At the r²SCAN+rVV10 level, Cs3RuO3 (Cmcm) shows a field gradient Vzz (Ru) of -19.2 ×10²¹ V/m², a field gradient's asymmetry (Ru) of 0.41, a quadrupole coupling size (Ru) of 214 MHz and a highest NQR line (Ru) of 62.2 MHz.
At the r²SCAN level, ordered RuGa₀.₅Al₀.₅ (P4/mmm, #123) shows a field gradient Vzz (Ru) of -0.09 ×10²¹ V/m², a field gradient's asymmetry (Ru) of 0.00, a quadrupole coupling size (Ru) of 0.996 MHz, a highest NQR line (Ru) of 0.299 MHz, a field gradient Vzz (Ga) of -0.45 ×10²¹ V/m² and a field gradient's asymmetry (Ga) of 0.00.
At the r²SCAN level, AgO₈S₂Sb (R3̄, #148) shows a field gradient Vzz (Ag) of -0.099 ×10²¹ V/m², a field gradient's asymmetry (Ag) of 0.00, a field gradient Vzz (Sb) of -1.02 ×10²¹ V/m², a field gradient's asymmetry (Sb) of 0.00, a quadrupole coupling size (Sb) of 13.4 MHz and a highest NQR line (Sb) of 4.03 MHz.
At the r²SCAN level, AuBaGa₂Ge (I4mm, #107) shows a field gradient Vzz (Ba) of 6.19 ×10²¹ V/m², a field gradient's asymmetry (Ba) of 0.00, a quadrupole coupling size (Ba) of 35.3 MHz, a highest NQR line (Ba) of 17.7 MHz, a field gradient Vzz (Ga) of 5.12 ×10²¹ V/m² and a field gradient's asymmetry (Ga) of 0.76.
At the r²SCAN level, In₄Mg₃Rh (I4/mmm, #139) shows a field gradient Vzz (In) of -6.29 ×10²¹ V/m², a field gradient's asymmetry (In) of 0.35, a quadrupole coupling size (In) of 117 MHz and a highest NQR line (In) of 19.4 MHz.
At the r²SCAN level, CuLa₃O₂Se₃ (Pnma, #62) shows a field gradient Vzz (Cu) of -1.91 ×10²¹ V/m², a field gradient's asymmetry (Cu) of 0.93, a quadrupole coupling size (Cu) of 10.2 MHz and a highest NQR line (Cu) of 5.76 MHz.
According to r²SCAN+rVV10, K₂NpTe₄Y (P2/m, #10) has a field gradient Vzz (Y) of 0.50 ×10²¹ V/m² and a field gradient's asymmetry (Y) of 0.66.
At the r²SCAN level, Au₃Ba₄Cu (Pmm2, #25) shows a field gradient Vzz (Cu) of 3.45 ×10²¹ V/m², a field gradient's asymmetry (Cu) of 0.87, a quadrupole coupling size (Cu) of 18.4 MHz and a highest NQR line (Cu) of 10.3 MHz.